First-principles data

With r2SCAN+rVV10, we obtain for orthorhombic Ti₂Sn₃ (Cmce) a ratio of the second-greatest to the greatest of the three principal plasma energies of 0.81, a share of sunlight that a flat surface absorbs of 43 %, a transmittance of daylight through a film 10 nm thick of 21 %, a plasmonic quality −ε1/ε2 at 633 nm of 0.00, a reflectance at 633 nm of 54 % and a contrast of the reflectance between polarisations at 633 nm of 3 points. Calculations on O3-NaTiO2 (R-3m) with r²SCAN yield a ratio of the second-greatest to the greatest of the three principal plasma energies of 1, a share of sunlight that a flat surface absorbs of 67 %, a transmittance of daylight through a film 10 nm thick of 98 %, a plasmonic quality −ε1/ε2 at 633 nm of 0.00, a reflectance at 633 nm of 28 % and a contrast of the reflectance between polarisations at 633 nm of 28 points. With r²SCAN, we obtain for tetragonal Ba₄Sn₂Bi₅ (I4/mmm) a ratio of the second-greatest to the greatest of the three principal plasma energies of 1, a share of sunlight that a flat surface absorbs of 36 %, a transmittance of daylight through a film 10 nm thick of 63 %, a plasmonic quality −ε1/ε2 at 633 nm of 0.95, a reflectance at 633 nm of 68 % and a contrast of the reflectance between polarisations at 633 nm of 53 points. Calculations on rhombohedral PrYTe₂ (R3̄m) with r2SCAN+rVV10 yield a ratio of the second-greatest to the greatest of the three principal plasma energies of 1, a share of sunlight that a flat surface absorbs of 42 %, a plasmonic quality −ε1/ε2 at 800 nm of 2.58, a reflectance at 800 nm of 79 % and a contrast of the reflectance between polarisations at 800 nm of 0 points.